Calculated properties

Formula; Symmetry; Theory; Result
KMgPuCl6; P-31c; r2SCAN+U; magnetisation μ0M 0.21 T
V4Cr2Ga3N3; C2/c; r²SCAN; "magnetisation μ0M 0.22 T; electron spin polarisation at εF -26 %"
MnHfF6; C2/m; r2SCAN+U+rVV10; magnetisation μ0M 0.53 T
RbCaPuBr6; P-31c; r2SCAN+U; magnetisation μ0M 0.16 T
BaNiRhGe2; I-4m2; r²SCAN; "magnetisation μ0M 0.017 T; electron spin polarisation at εF 13 %"
Ba2CaNbO6; Fm-3m; r²SCAN; "magnetisation μ0M 0.076 T; electron spin polarisation at εF -100 %"
Fe4Co3; C2/m; r²SCAN; "magnetisation μ0M 2.45 T; electron spin polarisation at εF -32 %"
SrNiPuS3; Cmcm; r²SCAN; "magnetisation μ0M 0.36 T; electron spin polarisation at εF 100 %"
Ra2PuSnO6; Fm-3m; r2SCAN+U; magnetisation μ0M 0.29 T
FeCuZn; I4mm; r²SCAN; "magnetisation μ0M 0.86 T; electron spin polarisation at εF -34 %"
Zr6MnTe2; P-62m; r²SCAN; "magnetisation μ0M 0.14 T; electron spin polarisation at εF -10 %"
Ba8Pd3Au; R-3m; r2SCAN+rVV10; "magnetisation μ0M 0.016 T; electron spin polarisation at εF 29 %"
SrCaNi3; P3m1; r2SCAN+rVV10; "magnetisation μ0M 0.059 T; electron spin polarisation at εF -31 %"
V3PtBe8; P3m1; r²SCAN; "magnetisation μ0M 0.11 T; electron spin polarisation at εF 64 %"
UPuN2; R-3m; r²SCAN; "magnetisation μ0M 0.71 T; electron spin polarisation at εF -16 %"
CdUF6; Fm-3m; r2SCAN+U; magnetisation μ0M 0.14 T
CaYNi4; F-43m; r²SCAN; "magnetisation μ0M 0.041 T; electron spin polarisation at εF -28 %"
Ba4PtSeBr2; P2/m; r2SCAN+rVV10; "magnetisation μ0M 0.064 T; electron spin polarisation at εF 45 %"
AcFePuO6; P312; r2SCAN+U; magnetisation μ0M 0.60 T
TiFe5Co6; Cmmm; r²SCAN; "magnetisation μ0M 2.05 T; electron spin polarisation at εF 8 %"
Ce2NiIr; P2_1/m; r²SCAN; "magnetisation μ0M 0.11 T; electron spin polarisation at εF 43 %"
KSr3Cu4Cl12; R32; r2SCAN+U+rVV10; "magnetisation μ0M 0.019 T; electron spin polarisation at εF -100 %"
CuV4S8; F-43m; r²SCAN; "magnetisation μ0M 0.27 T; electron spin polarisation at εF 81 %"
Cs3NpF6; C2/m; r2SCAN+U; magnetisation μ0M 0.18 T